Computed values

When MnNiAl2 (space group P4/mmm) is calculated with PET-OMat-S (machine-learned potential), the volume of the unit cell (4 atoms) is 50.31 Å³ and the volume per atom is 12.58 Å³.

We ran vdW-DF-cx on 3R-TaSe2 and found that its unit cell volume (hexagonal axes) is 194.8 Å³ and its number of atoms in the cell is 9.

We ran MACE-MPA-0 (machine-learned potential) on Ce2HfO6 (space group P-3m1) and found that its cell volume (9 atoms) is 114.1 Å³ and its volume per atom is 12.67 Å³.

When K2AuOH (space group P21/m) is calculated with r2SCAN meta-GGA, the volume of the conventional unit cell (10 atoms) is 231.2 Å³.

We ran r2SCAN meta-GGA on Eu2GaO3F (space group P4/nmm) and found that its cell volume is 190.5 Å³ and its number of atoms in the cell is 14.

When Er3CuAl3Ge2 (space group P-62m) is calculated with DFT (PBEsol), the cell volume is 167.6 Å³ and the number of atoms in the cell is 9.

We ran DFT-LDA on GeBiSbTe4 (space group P2) and found that its unit cell volume (14 atoms) is 446.3 Å³ and its volume per atom is 31.88 Å³.

We ran DFT (PBEsol) on ZrTi5AlSb2 (space group Amm2) and found that its unit cell volume (Z = 2) is 333.5 Å³.

When CsKBeH4 (space group Cmcm) is calculated with r2SCAN meta-GGA, the unit cell volume (28 atoms) is 520.5 Å³ and the volume per atom is 18.59 Å³.

We ran r2SCAN meta-GGA on AuInTe2 (space group I-42d) and found that its unit cell volume is 533.9 Å³, its number of atoms in the cell is 16 and its volume per atom is 33.37 Å³.

We ran r2SCAN meta-GGA on Ra4Cu3TeO12 (space group C2/m) and found that its unit cell volume (Z = 2) is 606.4 Å³.

When Au3Bi (space group Pm-3n) is calculated with r2SCAN meta-GGA, the unit-cell volume (Z = 2) is 167.2 Å³.

We ran DFT (PBEsol) on PtFeNi6 (space group Fm-3m) and found that its volume of the conventional unit cell (Z = 4) is 358.1 Å³.

We ran vdW-DF-cx on In2As2Te5 (space group P-3m1) and found that its unit cell volume is 255.8 Å³ and its number of atoms in the cell is 9.

We ran DFT-LDA on Ta2Nb2AsP3 (space group C2) and found that its volume of the unit cell is 251.3 Å³ and its number of atoms in the cell is 16.

We ran DFT (PBE) on Cs3CoBr5 (space group I4/mcm) and found that its conventional cell volume is 1499 Å³ and its number of atoms in the cell is 36.